ScFe4Sb12 in Im-3
functional: r2SCAN meta-GGA
principal EFG component Vzz at the Sc site: 0.00 ×10²¹ V/m²
principal EFG component Vzz at the Fe site: 6.15 ×10²¹ V/m²
quadrupole asymmetry parameter for iron: 0.00
principal EFG component Vzz at the Sb site: -18.4 ×10²¹ V/m²
quadrupole asymmetry parameter for antimony: 0.51
abs(CQ) for Sb: 241 MHz

AgPd6Pt in Fm-3m
functional: r2SCAN meta-GGA
principal EFG component Vzz at the Pd site: -1.77 ×10²¹ V/m²
quadrupole asymmetry parameter for palladium: 0.64
abs(CQ) for Pd: 28.3 MHz
highest nuclear quadrupole resonance frequency of palladium: 7.95 MHz
principal EFG component Vzz at the Pt site: 0.00 ×10²¹ V/m²
principal EFG component Vzz at the Ag site: 0.00 ×10²¹ V/m²

CaCoF6Li in C2/c
functional: r2SCAN+U
principal EFG component Vzz at the Li site: -0.037 ×10²¹ V/m²
quadrupole asymmetry parameter for lithium: 0.48
abs(CQ) for Li: 0.036 MHz
highest nuclear quadrupole resonance frequency of lithium: 0.019 MHz
principal EFG component Vzz at the Ca site: -1.20 ×10²¹ V/m²
quadrupole asymmetry parameter for calcium: 0.36

CdNp3Rb2S8 in Cm
functional: r2SCAN+rVV10
principal EFG component Vzz at the Cd site: 8.05 ×10²¹ V/m²
quadrupole asymmetry parameter for cadmium: 0.80